Computed values

With r2SCAN, we obtain for Cu2CdO4 [I41/a] (at 600 K) a Λ_median of heat-carrying phonons of 21 nm, a median group velocity of heat-carrying phonons of 2.9 km/s and a median relaxation time of heat-carrying phonons of 6.6 ps.

With r²SCAN+rVV10, we obtain for ordered Bi2Te2.5S0.5 [Cm, No. 8] (at 300 K) a Λ_median of heat-carrying phonons of 28 nm, a median group velocity of heat-carrying phonons of 1.3 km/s and a median relaxation time of heat-carrying phonons of 20 ps.

Calculations on RhY2SbO7 [Imma, No. 74] (at 300 K) with r2SCAN yield a Λ_median of heat-carrying phonons of 73 nm, a median group velocity of heat-carrying phonons of 3.8 km/s and a median relaxation time of heat-carrying phonons of 17 ps.

With r²SCAN+rVV10, we obtain for orthorhombic GeS2 [Fdd2] (at 300 K) a Λ_median of heat-carrying phonons of 9.5 nm, a median group velocity of heat-carrying phonons of 1.5 km/s and a median relaxation time of heat-carrying phonons of 5.6 ps.

Calculations on Th2N2Te [I4/mmm, No. 139] (at 600 K) with r2SCAN yield a Λ_median of heat-carrying phonons of 7.4 nm, a median group velocity of heat-carrying phonons of 2.3 km/s and a median relaxation time of heat-carrying phonons of 4.5 ps.

Calculations on InGeS3 [P-31m, No. 162] (at 600 K) with r²SCAN+rVV10 yield a Λ_median of heat-carrying phonons of 28 nm, a median group velocity of heat-carrying phonons of 2.7 km/s and a median relaxation time of heat-carrying phonons of 8.6 ps.

With r²SCAN+U, we obtain for MgNi4O8 [R-3m] (at 600 K) a Λ_median of heat-carrying phonons of 36 nm, a median group velocity of heat-carrying phonons of 4.2 km/s and a median relaxation time of heat-carrying phonons of 7.2 ps.